Within r2SCAN+rVV10, tetragonal Nb4O5(100) covered by cubic MgAu(110) is found to have a work of separation of 2.36 J/m², a shortest distance across of 1.97 Å and a contact potential of -0.206 eV.
Within DFT (r2SCAN), ReKF6 in R-3m is found to have an energy above hull of 0.0 meV/atom, a cohesive energy of 4.34 eV/atom, a density of 4.63 g/cm³ and a formation energy with spin-orbit coupling of -2.628 eV/atom.
Within DFT (r2SCAN), TiTa3Re2C in Fd-3m is found to have a magnetic moment of 0.00 μB/atom.
Os3LuB2 in P6/mmm was studied in DFT (r2SCAN), where its field gradient Vzz (Lu) equals 12.6 ×10²¹ V/m², its field gradient's asymmetry (Lu) equals 0.00, its quadrupole coupling size (Lu) equals 1067 MHz, its highest NQR line (Lu) equals 229 MHz and its field gradient's asymmetry (B) equals 0.00.